When K5H4Cl [Immm] is calculated with r²SCAN, the volume of the unit cell is 499.2 Å³, the number of formula units Z is 2 and the volume per atom is 24.96 Å³.
We ran r²SCAN on SrRh2P2 [I4/mmm] and found that its volume of the unit cell (Z = 2) is 184.5 Å³ and its volume per atom is 18.45 Å³.
We ran LDA on ordered ZnGaSnSb$_{2.5}$As$_{0.5}$ [C2, No. 5] and found that its unit cell volume is 682.4 Å³ and its number of atoms in the cell is 24.
When PdAu2Al6 [Immm] is calculated with PET-OMat-S (machine-learned potential), the unit-cell volume (Z = 2) is 327.5 Å³.
When Mo$_{5}$WCo$_{2}$ [P$\bar{4}$m2, No. 115] is calculated with HSE12s (remark: doubtful), the conventional cell volume is 119.0 Å³ and the number of formula units Z is 1.
We ran MACE-MPA-0 (machine-learned potential) on Tl$_{2}$H$_{4}$AsPO$_{8}$ [C2, No. 5] and found that its unit cell volume is 472.9 Å³ and its number of atoms in the cell is 32.
When MgZn$_{5}$O$_{6}$ [P31m, No. 157] is calculated with PBEsol, the unit-cell volume is 141.7 Å³, the number of atoms in the cell is 12 and the volume per atom is 11.81 Å³.
We ran PBE+D3(BJ) on lithium tetrachloroaluminate (LiAlCl$_{4}$) [P$\bar{4}$m2, No. 115] and found that its cell volume (Z = 1) is 117.8 Å³.
When V2Br5Cl [P1] is calculated with r²SCAN+U+rVV10, the conventional cell volume is 222.2 Å³ and the number of atoms in the cell is 8.
When SiP$_{2}$N$_{4}$S [Pca2$_{1}$, No. 29] is calculated with r²SCAN+rVV10, the unit cell volume (Z = 4) is 414.4 Å³.
When ZnGa$_{6}$Ge$_{2}$S$_{14}$ [C2, No. 5] is calculated with r²SCAN, the conventional cell volume (Z = 2) is 997.3 Å³ and the volume per atom is 21.68 Å³.
We ran MACE-MPA-0 (machine-learned potential) on BaCa$_{2}$Mg [P4/mmm, No. 123] and found that its unit-cell volume (4 atoms) is 165.3 Å³.
We ran rev-vdW-DF2 on In$_{4}$TeSe$_{2}$S [P3m1, No. 156] and found that its unit-cell volume is 245.9 Å³, its number of formula units Z is 1 and its volume per atom is 30.74 Å³.
When rutile SnO2 [P42/mnm] is calculated with PET-OMat-S+D3(BJ) (machine-learned potential), the unit cell volume is 74.52 Å³ and the number of atoms in the cell is 6.
When W$_{2}$Mo$_{4}$NbCrC$_{8}$ [Cm, No. 8] is calculated with r²SCAN, the cell volume (32 atoms) is 329.9 Å³ and the volume per atom is 10.31 Å³.
When CaMn$_{3}$O$_{6}$ [R3, No. 146] is calculated with r²SCAN, the cell volume V (hexagonal axes, Z = 3) is 320.1 Å³.
We ran r²SCAN on Y$_{3}$Au$_{2}$Ge$_{4}$ [C2/m, No. 12] and found that its unit cell volume is 383.3 Å³, its number of formula units Z is 2 and its volume per atom is 21.30 Å³.
When ZrPd$_{6}$In [P4/mmm, No. 123] is calculated with PBEsol, the unit cell volume (Z = 1) is 125.2 Å³.
We ran r²SCAN+rVV10 on Sc$_{3}$Ta$_{3}$O$_{2}$Se$_{10}$ [P$\bar{1}$, No. 2] and found that its unit cell volume is 813.6 Å³ and its number of formula units Z is 2.
When tungsten oxytetrafluoride (WOF$_{4}$) [P$\bar{1}$, No. 2] is calculated with r²SCAN, the unit-cell volume is 353.0 Å³ and the number of atoms in the cell is 24.
When Hf2NiBeSi2 [P-6m2] is calculated with r²SCAN, the volume of the unit cell is 88.26 Å³, the number of atoms in the cell is 6 and the volume per atom is 14.71 Å³.
When Ba2SbBr [R-3m] is calculated with r²SCAN+rVV10, the cell volume V (hexagonal axes) is 498.7 Å³ and the number of formula units Z is 3.
We ran PET-OMat-S (machine-learned potential) on InGa$_{4}$P$_{5}$ [R3m, No. 160] and found that its volume of the conventional unit cell (hexagonal axes) is 658.5 Å³, its number of formula units Z is 3 and its volume per atom is 21.95 Å³.
We ran PBEsol on Cu2InGa3Te8 [F222] and found that its unit cell volume is 1634 Å³ and its number of formula units Z is 4.
When TiVGe$_{2}$Si$_{2}$ [F222, No. 22] is calculated with LDA, the unit cell volume (Z = 4) is 328.2 Å³.
We ran revTPSS on Ta2WTiO8 [Pm] and found that its conventional cell volume (12 atoms) is 137.5 Å³.
We ran r²SCAN on Sm$_{2}$(CN$_{2}$)$_{3}$ [C2/m, No. 12] and found that its conventional cell volume is 298.8 Å³ and its number of formula units Z is 2.
We ran r²SCAN on lithium strontium orthosilicate (Li$_{2}$SrSiO$_{4}$) [P3$_{1}$21, No. 152] and found that its volume of the unit cell is 271.2 Å³, its number of atoms in the cell is 24 and its volume per atom is 11.30 Å³.
When GeB$_{2}$As$_{4}$O$_{11}$ [C2, No. 5] is calculated with HSE06, the unit cell volume is 1801 Å³ and the number of formula units Z is 4.
We ran PBE on AuScZn$_{2}$ [Fm$\bar{3}$m, No. 225] and found that its unit-cell volume (16 atoms) is 264.2 Å³.
We ran r²SCAN on Sc$_{2}$CrMn$_{3}$ [C2, No. 5] and found that its cell volume V (Z = 2) is 210.8 Å³ and its volume per atom is 17.57 Å³.
We ran HSE06 on RaBaSi [Pnma, No. 62] and found that its cell volume is 487.9 Å³ and its number of atoms in the cell is 12.